La₂Ni₂Cd [Cmmm], (0 1 0)-oriented surface by the study of adsorption in HSE06 (starting from r2SCAN's structures) -> OH adsorption energy (HSE06) -1.62 eV, HSE06-calculated chlorine adsorption energy ΔE_Cl -2.60 eV, HSE06-calculated ΔE_Cl* − ΔE_OH* -0.979 eV
NaAgSnBr6 [P312] by r2SCAN+rVV10 -> electric field gradient V_zz at Sn 0.00 ×10²¹ V/m², electric field gradient V_zz at Br 37.6 ×10²¹ V/m², η_Q(Br) 0.45, Br quadrupolar coupling magnitude 280 MHz, highest ν_NQR(Br) 145 MHz
Sr3Pd4Ge4 [Immm] by r2SCAN meta-GGA (remark: metallic, and in good metals electrons carry most of the heat) -> κ_e (Wiedemann–Franz, 300 K) 17 W/(m K), bulk-to-shear modulus ratio 2.41, longitudinal speed of sound 4.24 km/s, v_t 2.19 km/s, average sound speed v_avg 2.45 km/s, Debye temperature T_D 260 K, κ_ph,min 0.61 W/(m K)
CsCuTiSe₃ [P2₁/m] by r2SCAN+rVV10 -> hole effective mass along the b axis 0.31 m_e, effective mass of holes in the c direction 1.1 m_e, m_h* (⊥ bc plane) 38 m_e
InGaP₂(110)/PdCoO₂ interface by r2SCAN meta-GGA -> interface energy E_int -1.77 J/m^2
CaInMo₂O₈ [I4̄] by r2SCAN+U -> Néel temperature T_N 26 K, molecular-field ordering temperature 64 K, Θ_CW -70 K, bandwidth of the spin-wave dispersion 34 meV, highest magnon speed 18 km/s
HfBe₅ [P6/mmm] by r2SCAN meta-GGA -> volume-normalized absorption cross section of a small nanosphere in water (400–700 nm) 14 μm²/μm³, volume-normalized absorption cross section of a small nanosphere in water (700–1350 nm) 5.9 μm²/μm³
La₈RuAu₅ [I4̄] by r2SCAN meta-GGA -> electric field gradient V_zz at Ru -21.1 ×10²¹ V/m², η_Q(Ru) 0.00, Ru quadrupolar coupling magnitude 235 MHz, highest ν_NQR(Ru) 70.4 MHz
Co₂Mn₃Ti(PO₄)₆ [P1] by r2SCAN+U -> average Bader charge of Co 1.52 e, average Bader charge of Mn 2.04 e, average Bader charge of Ti 2.49 e, average Bader charge of P 3.90 e, average Bader charge of O -1.46 e
Sr₄GdSn₁₁O₁₆ [P1] by r2SCAN meta-GGA -> computed electronic band gap 0.40 eV
VMn2Zn [P4/mmm] by r2SCAN+SOC -> orbital moment per V atom (M ∥ c) -0.020 Bohr magnetons, V orbital magnetic moment (spin quantization axis along a) -0.022 Bohr magnetons
CuSn₂S₄ [Fd3̄m] by r2SCAN meta-GGA -> volume 21.2 Å³ per atom
Pd4InGe [Pnma] by r2SCAN meta-GGA -> v_F (rms) 6.57 10⁵ m/s, ω_p (E ∥ a) 4.49 eV, Drude plasma frequency for E ∥ b 5.49 eV, ħω_p,c 4.80 eV
TlSrTbBr₆ [P3̄1c] by r2SCAN+rVV10 -> in-plane (ab) electron effective mass 1.5 m_e, electron mass parallel to the c-axis 1.1 m_e
Sc₂ZrSe₄ [Cmmm] by PET-OMat-S (machine-learned potential) -> lowest optical phonon frequency at Γ (imaginary shown as negative) 84.04 1/cm
Sr2Mn3O8 [C2/m] by r2SCAN+U -> ΔH_f -2.38 eV per atom